DFT results

Ga3AlN4 (gallium aluminum nitride) (Cm, #8), carbon at the nitrogen position, crystallographic site 2a located at 0.44, 0, 0.77
functional: r²SCAN with HSE06 band edges
(0/-1) charge transition level above the VBM: 1.22 eV
(0/-1) charge transition level below the CBM: 2.50 eV

barium tellurite (BaTeO3) (P21/m, #11), antimony at the tellurium position
functional: r²SCAN with HSE06 band edges
remark: further charges may be stable
(0/-1) charge transition level above the VBM: 1.68 eV
(0/-1) charge transition level below the CBM: 2.22 eV

BiSb3Te6 (Cm, #8), fluorine at the tellurium position, crystallographic site 2a located at 0.41, 0, 0.8
functional: r²SCAN+rVV10 with HSE06 band edges
remark: further charges may be stable
(+1/-3) charge transition level above the VBM: 0.38 eV
(+1/-3) charge transition level below the CBM: 0.14 eV

BaSb2F12 (P-1), O on F's site, site 2i at 0.13 0.46 0.85
functional: r²SCAN+rVV10 with HSE06 band edges
remark: further charges may be stable
(0/-1) charge transition level above the VBM: 4.26 eV
(0/-1) charge transition level below the CBM: 3.12 eV

brookite titanium dioxide (Pbca, #61), carbon at the oxygen position, Wyckoff site 8c, atomic coordinates 0.18, 0.51, 0.35
functional: HSE06 hybrid DFT
remark: further charges may be stable
(+4/-2) charge transition level above the VBM: 3.13 eV
(+4/-2) charge transition level below the CBM: 0.74 eV

Pr2(HPO3)3·H2O (P21/c, #14), magnesium at the praseodymium position, at (0.32, 0.08, 0.27) on a 4e lattice site
functional: r²SCAN with HSE06 band edges
remark: further charges may be stable; 4f levels left out
(0/-1) charge transition level above the VBM: 1.76 eV
(0/-1) charge transition level below the CBM: 5.67 eV

TiFeRuSi (titanium iron ruthenium silicide) (F-43m, #216), boron at the silicon position
functional: DD-RSH-CAM
(0/-1) charge transition level above the VBM: 0.00 eV
(0/-1) charge transition level below the CBM: 1.25 eV

Ag2GeS2Te (Imm2, #44), fluorine at the tellurium position
functional: r²SCAN+rVV10 with HSE06 band edges
(+1/0) charge transition level above the VBM: 0.39 eV
(+1/0) charge transition level below the CBM: 0.59 eV
(0/-1) charge transition level above the VBM: 0.61 eV
(0/-1) charge transition level below the CBM: 0.37 eV

HgCdTe2 (Pmn21), La on Hg's site
functional: HSE06 hybrid DFT
(+1/0) charge transition level above the VBM: 0.72 eV
(+1/0) charge transition level below the CBM: 0.00 eV

BBaF2GaO3 (P63/m, #176), fluorine vacancy
functional: r²SCAN with HSE06 band edges
(+1/-1) charge transition level above the VBM: 5.00 eV
(+1/-1) charge transition level below the CBM: 2.21 eV

La6WO12 (lanthanum tungsten oxide) (R-3, #148), interstitial lanthanum
functional: r²SCAN with HSE06 band edges
remark: further charges may be stable
(+3/+2) charge transition level above the VBM: 3.06 eV
(+3/+2) charge transition level below the CBM: 1.51 eV
(+2/0) charge transition level above the VBM: 3.36 eV
(+2/0) charge transition level below the CBM: 1.21 eV

B2InO6Sc (R-3, #148), tin at the indium position
functional: r²SCAN with HSE06 band edges
(+1/-1) charge transition level above the VBM: 4.26 eV
(+1/-1) charge transition level below the CBM: 1.71 eV

CaB4S7 (Pmn21), B vacancy, site 4b at 0.25 0.17 0.39
functional: HSE06 hybrid DFT
(-1/-3) charge transition level above the VBM: 1.85 eV
(-1/-3) charge transition level below the CBM: 1.92 eV

InGaZnO4 (P2/m), N on O's site next to interstitial H, an ordered alloy
functional: r2SCAN meta-GGA
remark: N_O–H_i(+5) may not be converged
(+5/0) charge transition level above the VBM: -0.34 eV

Mg4TiN4 (P-1), O on N's site, site 2i at 0.34 0.32 0.53
functional: HSE06 hybrid DFT
remark: further charges may be stable
(+1/0) charge transition level above the VBM: 2.74 eV
(+1/0) charge transition level below the CBM: 0.04 eV

Li8N2Se (I41md, #109), interstitial hydrogen
functional: HSE06 hybrid DFT
(+1/-1) charge transition level above the VBM: 2.37 eV
(+1/-1) charge transition level below the CBM: 0.64 eV